crystal; space group; theory; result
PbLaSbO₆; P312; SevenNet-l3i5 (machine-learned potential); volume of the unit cell (9 atoms) 137.8 Å³
GaAg₃La; I4mm; DFT-PBEsol; "volume of the unit cell 209.2 Å³; number of atoms in the cell 10"
Ti4Si2N7; P-3m1; DFT-r2SCAN; "volume of the unit cell (Z = 1) 129.7 Å³; volume per atom 9.980 Å³"
CuBaTe₂O₇; Ama2; DFT-r2SCAN; "volume of the unit cell 619.1 Å³; number of formula units Z 4"
RbInTe2; I4/mcm; DFT-r2SCAN; "volume of the unit cell (Z = 4) 598.4 Å³; volume per atom 37.40 Å³"
Cs2Ca2SbAs; P4mm; optPBE-vdW; "volume of the unit cell 243.3 Å³; number of formula units Z 1"
CuAl3; Pm-3m; SCAN; "volume of the unit cell 58.64 Å³; number of formula units Z 1"
KCu2SbSe4; I-42m; DFT-PBEsol; volume of the unit cell (16 atoms) 414.4 Å³
rocksalt LaTe; -; DFT-r2SCAN; "volume of the unit cell 273.5 Å³; number of atoms in the cell 8"
PbCdLi₂; Fm-3m; DFT-PBEsol; "volume of the unit cell 305.7 Å³; number of atoms in the cell 16"
GaZrSe; P4/nmm; DFT-PBEsol; "volume of the unit cell 112.4 Å³; number of formula units Z 2"
CdAg₂Mg; Fm-3m; DFT-PBE; "volume of the unit cell 302.8 Å³; number of formula units Z 4; volume per atom 18.92 Å³"
Pb3ZnHg2Te6; Cmmm; MACE-MPA-0 (machine-learned potential); "volume of the unit cell 769.1 Å³; number of formula units Z 2"
Th₂YH₆; Immm; DFT-r2SCAN; "volume of the unit cell (Z = 2) 235.3 Å³; volume per atom 13.07 Å³"
HfScP₂; R-3m; DFT-r2SCAN; volume of the unit cell (hexagonal axes, Z = 3) 218.8 Å³
Ba2CuSi3; P6/mmm; r2SCAN+rVV10; volume of the unit cell (12 atoms) 298.4 Å³
rock-salt PbTe; Fm-3m; DFT-r2SCAN; volume of the unit cell (Z = 4) 279.3 Å³
CuAg₂F₅; Pbam; r2SCAN+U; volume of the unit cell (Z = 2) 194.1 Å³
Sn₃PbTe₄; Cmmm; r2SCAN+rVV10; "volume of the unit cell 517.9 Å³; number of formula units Z 2"
Nb₂VTiN₂; Imm2; DFT-HSE06; volume of the unit cell (12 atoms) 151.9 Å³
Al₂Ti₆N; I4/mmm; DFT-r2SCAN; "volume of the unit cell 271.6 Å³; number of atoms in the cell 18"
SnLiSr; P-6m2; DFT-PBEsol; "volume of the unit cell 82.16 Å³; number of formula units Z 1; volume per atom 27.39 Å³"
V₃CrCu₂S₈; R-3m; r2SCAN+rVV10; "volume of the unit cell (hexagonal axes) 707.7 Å³; number of formula units Z 3"
pyrochlore In₂Si₂O₇; -; MACE-MPA-0 (machine-learned potential); "volume of the unit cell 868.0 Å³; number of formula units Z 8"
CsInCdCl6; P312; PBEsol+D3(BJ); "volume of the unit cell 283.6 Å³; number of atoms in the cell 9; volume per atom 31.51 Å³"
C₂₄H₂₂N₄O₆; P-1; r2SCAN+rVV10; "volume of the unit cell (56 atoms) 502.3 Å³; volume per atom 8.970 Å³"
Tl2HfCl4Br2; C2/m; PET-OMat-S (machine-learned potential); "volume of the unit cell (18 atoms) 600.6 Å³; volume per atom 33.37 Å³"
Zr4Al2CN; P-3m1; PET-MAD-S 1.6 (machine-learned potential); volume of the unit cell (8 atoms) 135.1 Å³
fct PtFe; -; DFT-HSE06; "volume of the unit cell 28.52 Å³; number of atoms in the cell 2; volume per atom 14.26 Å³"
InY₃O₆; Ia-3; DFT-HSE06; "volume of the unit cell (Z = 8) 1154 Å³; volume per atom 14.42 Å³"
InAg₇; Fm-3m; DFT-PBEsol; "volume of the unit cell 549.8 Å³; number of formula units Z 4"
Sc3As2S; P-3m1; DFT-r2SCAN; "volume of the unit cell 117.6 Å³; number of atoms in the cell 6"